Simulation summary

HSE06 + SOC run on Ti2Sn3O10 (Cmm2), electron transport finished: maximum S²σ/τ at 300 K = 3.0 ×10¹⁰ W/(m K² s), maximum S²σ/τ at 600 K = 5.9 ×10¹⁰ W/(m K² s), maximum S²σ/τ at 900 K = 8.9 ×10¹⁰ W/(m K² s)
r2SCAN + SOC run on Cd2P3I (C2/c), electrons finished: peak thermoelectric power factor per relaxation time at 300 K for a thermopower magnitude of 100 μV/K or more = 4.5 ×10¹⁰ W/(m K² s), peak thermoelectric power factor per relaxation time at 600 K for a thermopower magnitude of 100 μV/K or more = 14 ×10¹⁰ W/(m K² s)
HSE06 + SOC run on Zn3In2Te6 (R3), electron transport finished: maximum S²σ/τ at 300 K = 15 ×10¹⁰ W/(m K² s), maximum S²σ/τ at 600 K = 36 ×10¹⁰ W/(m K² s), maximum S²σ/τ at 900 K = 51 ×10¹⁰ W/(m K² s)
HSE06 + SOC run on monoclinic gallium sesquisulfide, valence-band holes finished: maximum S²σ/τ at 300 K = 13 ×10¹⁰ W/(m K² s), maximum S²σ/τ at 600 K = 22 ×10¹⁰ W/(m K² s), maximum S²σ/τ at 900 K = 27 ×10¹⁰ W/(m K² s)
r2SCAN + SOC run on holmium oxide fluoride (R-3m), valence-band holes finished: maximum S²σ/τ at 300 K = 18 ×10¹⁰ W/(m K² s), maximum S²σ/τ at 600 K = 31 ×10¹⁰ W/(m K² s), maximum S²σ/τ at 900 K = 35 ×10¹⁰ W/(m K² s)
HSE06 + SOC run on ordered Bi2Te2.5S0.5 (Cm), valence-band holes finished: maximum S²σ/τ at 300 K = 13 ×10¹⁰ W/(m K² s), maximum S²σ/τ at 600 K = 24 ×10¹⁰ W/(m K² s), maximum S²σ/τ at 900 K = 33 ×10¹⁰ W/(m K² s)
HSE06 + SOC run on rhombohedral Sb2Te3 (R-3m), holes finished: maximum S²σ/τ at 600 K = 40 ×10¹⁰ W/(m K² s), maximum S²σ/τ at 900 K = 61 ×10¹⁰ W/(m K² s)
r2SCAN + SOC run on thallium(I) orthovanadate (Imm2), electron transport finished: maximum S²σ/τ at 300 K = 29 ×10¹⁰ W/(m K² s), maximum S²σ/τ at 600 K = 42 ×10¹⁰ W/(m K² s), maximum S²σ/τ at 900 K = 44 ×10¹⁰ W/(m K² s)